First-principles data

r2SCAN+rVV10 predicts that C36H44 (space group P-1) has an effective mass of electrons of 3.60 m_e. r2SCAN+U predicts that graftonite-type manganous phosphate (space group P21/c) has a second-order elastic constant C46 of 3.7 GPa. r2SCAN predicts that intermetallic Ba2CaPt7Al2 (space group R-3m) has a magnitude of C_Q(Ca) of 2.06 MHz, a highest Ca NQR frequency of 0.441 MHz, an aluminum electric field gradient (V_zz) of -2.93 ×10²¹ V/m², a quadrupole asymmetry parameter for aluminum of 0.00, a magnitude of C_Q(Al) of 10.4 MHz and a highest Al NQR frequency of 3.12 MHz. r2SCAN predicts that Sn2GeSi (space group C2) (+2.4% uniaxial strain along [100], other dimensions held) has a min. optical phonon freq. at Γ (imag. as negative) of 60.40 cm⁻¹.